First-principles data

Task: estimate the DFT (r2SCAN) result for the (100) surface of Ba4Zr3TiO12 in P4/mmm (ending in Zr3TiO8 over Ba4O4 and, on the other side, ending in Ba4O4 over Zr3TiO8).
Answer: average surface energy of the two slab faces 1.11 J/m², energy of occupied surface states above the valence band maximum 0.98 eV and directionally averaged mean tensile surface stress f 1.7 N/m

Task: estimate the DFT (r2SCAN) result for a (110) slab of MgInCr₄Se₈ in No. 216 (top layer a half-occupied layer of Se, then Cr, Cr, 2 Se and MgInCr₂Se₄ and, on the other side, top layer a half-occupied layer of Se, then MgInCr₂Se₄, 2 Se and Cr).
Answer: average surface energy of the two slab faces 0.70 J/m² and directionally averaged mean tensile surface stress f 0.5 N/m

Q: What does DFT (r2SCAN) give for the (110) surface of Ta3W in P4/mmm (ending in TaW over 2 Ta and, on the other side, ending in 2 Ta over TaW)?
A: The average surface energy of the two slab faces is 3.12 J/m² and the directionally averaged mean tensile surface stress f is 0.4 N/m.

Q: What does DFT (r2SCAN) give for a (131) slab of Co₂As in No. 38 (top layer 2 As, then Co and, on the other side, top layer CoAs, then 3 Co)?
A: The average surface energy of the two slab faces is 1.20 J/m² and the directionally averaged mean tensile surface stress f is 1.8 N/m.

Task: estimate the DFT (r2SCAN) result for a (001) slab of NiRu₃Al₄ in No. 47 (top layer NiAl, then Ru and, on the other side, top layer Ru, then Al).
Answer: average surface energy of the two slab faces 2.49 J/m² and directionally averaged mean tensile surface stress f 3.0 N/m

Q: What does r2SCAN+rVV10 give for the (0001) surface of HgSnSe in P3m1 (ending in Hg over Sn and, on the other side, ending in Se over Sn)?
A: The average surface energy of the two slab faces is 0.48 J/m² and the directionally averaged mean tensile surface stress f is 1.4 N/m.

Task: estimate the DFT (r2SCAN) result for a (021) slab of PtGeSe in No. 29 (top layer Se, then Pt, Se, a half-occupied layer of Ge, Pt and Se and, on the other side, top layer Se, then Pt, a half-occupied layer of Ge, Se, Pt, 2 Ge and Se).
Answer: average surface energy of the two slab faces 1.02 J/m² and directionally averaged mean tensile surface stress f 0.7 N/m

Q: What does DFT (r2SCAN) give for the (10-11) surface of Ba6Ga5N in R-3c (ending in Ga over Ga, Ba, BaGa (out of Ba2Ga) and Ba and, on the other side, ending in Ba (out of Ba2Ga) over Ba and N)?
A: The average surface energy of the two slab faces is 0.63 J/m² and the directionally averaged mean tensile surface stress f is 0.4 N/m.